First-principles data

tetragonal As1 Sr2 [I4/mmm, no. 139] by r2SCAN meta-GGA -> net moment 0.00 μB/atom
monoclinic Ca2 P2 S6 [P21/c, no. 14] by HSE06 hybrid DFT -> calculated least direct gap 4.27 eV
monoclinic Fe1 O6 Ru1 Sb2 [C2/m, no. 12], at 5 GPa by DFT (PBE) (remark: doubtful) -> largest spin moment on one atom 3.151 μB
ZrSnS3Se [P3m1] by MS2 -> calculated smallest direct gap 1.538 eV
Nowotny–Juza LiCdAs by HSE06 hybrid DFT -> calculated least direct gap 0.74 eV
tetragonal Cs1 Li2 S4 Sb1 [I-42m, no. 121] by r2SCAN+rVV10 -> energy of formation -0.99 eV/atom
monoclinic uranyl metaborate (UB2O6) [C2, no. 5] by r2SCAN+rVV10 -> bulk modulus 56 GPa
gamma′-Fe3PdN, biaxially strained by -1.5% in the (001) plane by DFT (PBEsol) (remark: doubtful) -> energy relative to the unstrained cell 6.667 meV/atom